Calculated properties

We ran r2SCAN with spin–orbit coupling on conduction electrons in GaGeSe (R-3m, No. 166) (remark: The undoped crystal's own electrons and holes change the coefficient by 10 μV/K or more up to 10¹⁸ per cm³ at 900 K, and the second set's often at heavier doping and lower temperature too. Those values hang on the gap, and on giving electrons and holes the same relaxation time. r2SCAN usually makes a gap too narrow. HSE06 gives these bands a gap of 0.98 eV) and found that its thermopower S with 1e+18 carriers/cm³ at 600 K is -310 μV K⁻¹, its thermopower S with 1e+19 carriers/cm³ at 600 K is -147 μV K⁻¹ and its thermopower S with 1e+20 carriers/cm³ at 600 K is -123 μV K⁻¹.

When AlGaN2 (000-1) contacted by YSe is calculated with r2SCAN with HSE06 band edges (remark: this method failed its lab check), the Ec − EF at the interface is 1.21 eV and the EF − Ev at the interface is 2.98 eV.

We ran r²SCAN on CaNpP2 (R-3m, No. 166) and found that its ε2^inter(3 eV) is 9.6 and its ε2^inter(5 eV) is 5.6.

When OsRuSb4 (P2/m, No. 10) is calculated with OFR2, the formation energy per atom is -0.17 eV/atom.

We ran r2SCAN with spin–orbit coupling on PdV4Te8 (R-3m, No. 166) and found that its palladium orbital moment m_orb for S ∥ c is 0.050 μ_B.

When Zr2Ni2Au (P4/mbm, No. 127) is calculated with r²SCAN, the shear modulus G is 66.6 GPa, the Young modulus is 176 GPa, the negative ratio of transverse to axial strain is 0.32, the D_calc is 10.2 g/cm³, the bulk modulus −V(∂P/∂V) is 161 GPa and the universal anisotropy index A^U is 0.09.

When TlAg5Te4 (Immm, No. 71) is calculated with HSE06, the calculated Eg is 0.00 eV.

We ran r²SCAN on Ca2La4Ti5O18 (R-3m, No. 166) and found that its NN Ti–O separation is 1.85 angstrom, its NN La–O separation is 2.51 angstrom and its NN Ca–O separation is 2.64 angstrom.

When TiIrPd (Cmcm, No. 63) is calculated with r²SCAN, the real part of the dielectric constant at a wavelength of 633 nm is 13 and the ε″(633 nm) is 33.

When Ti3InC (Cmcm, No. 63) is calculated with r²SCAN, the average partial charge on titanium by Bader partitioning is 1.23 e, the average partial charge on indium by Bader partitioning is -1.46 e and the average partial charge on carbon by Bader partitioning is -2.24 e.

When VCrFe10Pd4 (Cmmm, No. 65) is calculated with vdW-DF2 (remark: doubtful: it includes the strain energy of another functional's geometry), the E_mix (ref. CrFe5Pd2 and VFe5Pd2, both I4/mmm) is -3.121 meV/atom.

When AgBi2InSe5 (Cmc21) is calculated with r2SCAN shifted to the HSE06 gap with spin–orbit coupling, the calculated onset energy in excess of the band gap Eg is 0.22 eV, the threshold energy for direct absorption of 10 per micrometer is 1.94 eV, the direct absorption coefficient at 589 nm is 17 per μm and the ideal solar cell efficiency η (thickness L = 0.5 μm, direct absorption) is 27.3 %.